anatase HfO2 was studied in rev-vdW-DF2, where its unit cell volume equals 165.9 Å³ and its number of atoms in the cell equals 12.

cubic Si3P4 (I-43d) was studied in DFT-PBE, where its volume of the conventional unit cell equals 527.8 Å³ and its number of atoms in the cell equals 28.

tetragonal RbLaBi (I4/mmm) was studied in MACE-MPA-0 (machine-learned potential), where its volume of the unit cell (Z = 4) equals 514.2 Å³.

tetragonal ZnBeO2 (I-42d) was studied in DFT-r2SCAN, where its volume of the unit cell (16 atoms) equals 144.0 Å³ and its volume per atom equals 9.000 Å³.

Within DFT-r2SCAN, Y4PtAl3 (Pmm2) is found to have a unit cell volume of 193.2 Å³ and a number of atoms in the cell of 8.

monoclinic Ag8Al3 (C2/m) was studied in MACE-MPA-0 (machine-learned potential), where its cell volume (22 atoms) equals 375.8 Å³.

monoclinic Hg4SSe3 (Pm) was studied in Stillinger-Weber (force field), where its unit-cell volume equals 218.8 Å³ and its number of atoms in the cell equals 8.

hexagonal Sc3Si5 (P-62m) was studied in DFT-PBEsol, where its unit-cell volume (Z = 1) equals 130.6 Å³.

trigonal CdZnSeTe (P3m1) was studied in PET-OMat-S (machine-learned potential), where its conventional cell volume equals 119.3 Å³ and its number of formula units Z equals 1.

Cu3Ni3Sn2 (Fmmm) was studied in DFT-r2SCAN, where its unit cell volume (Z = 4) equals 422.2 Å³.

Within DFT-HSE06, BaNiO2 (Cmcm) is found to have a unit cell volume (16 atoms) of 252.0 Å³.

monoclinic MnPd2Co3 (C2/m) was studied in DFT-PBEsol, where its unit-cell volume (12 atoms) equals 148.0 Å³.